First-principles data

r2SCAN gives CuSbTe$_2$ (Pnma) (remark: without LO-TO splitting) a highest phonon wavenumber at q = 0 (without LO–TO splitting) of 176 cm⁻¹.

r2SCAN gives Cd$_4$Al$_6$MoO$_{16}$ (I-43m) (remark: has imaginary modes; without LO-TO splitting) a highest phonon wavenumber at q = 0 (without LO–TO splitting) of 964 cm⁻¹.

PBEsol predicts that Ta$_2$VSiC$_4$ (P3m1) (remark: without LO-TO splitting) has a highest phonon wavenumber at q = 0 (without LO–TO splitting) of 739 cm⁻¹.

r2SCAN+rVV10 predicts that K$_2$MnS$_2$ (Ibam) (remark: without LO-TO splitting) has a highest phonon wavenumber at q = 0 (without LO–TO splitting) of 313 cm⁻¹.

rVV10 gives W$_3$MoS$_3$Se$_5$ (P3m1) (+2% biaxial strain in the (0001) plane, other dimensions held) (remark: without LO-TO splitting) a highest phonon wavenumber at q = 0 (without LO–TO splitting) of 385 cm⁻¹.

rVV10 gives TeAsCl (P6$_3$mc) (-2.4% uniaxial strain along [1-100]) (remark: without LO-TO splitting) a highest phonon wavenumber at q = 0 (without LO–TO splitting) of 248 cm⁻¹.

r2SCAN gives HfTi$_2$Ni$_3$PdAs$_4$ (Pm) (remark: without LO-TO splitting) a highest phonon wavenumber at q = 0 (without LO–TO splitting) of 308 cm⁻¹.

PBEsol gives HfPtGe (P6$_3$mc) (remark: without LO-TO splitting) a highest phonon wavenumber at q = 0 (without LO–TO splitting) of 218 cm⁻¹.

r2SCAN predicts that BaAl$_2$O$_4$ (P2$_1$2$_1$2$_1$) (remark: without LO-TO splitting) has a highest phonon wavenumber at q = 0 (without LO–TO splitting) of 942 cm⁻¹.

r2SCAN gives HgFe(SCN)$_4$ (I-4) (remark: without LO-TO splitting) a highest phonon wavenumber at q = 0 (without LO–TO splitting) of 2163 cm⁻¹.

PBEsol predicts that D0a TiCu$_3$ (-1% uniaxial strain along [100]) (remark: without LO-TO splitting) has a highest phonon wavenumber at q = 0 (without LO–TO splitting) of 281 cm⁻¹.

LDA predicts that Sb$_2$S$_2$Se (R-3m) (remark: doubtful: it relaxed to a cell whose proportions differ from the given one's by over 8%; without LO-TO splitting) has a highest phonon wavenumber at q = 0 (without LO–TO splitting) of 279 cm⁻¹.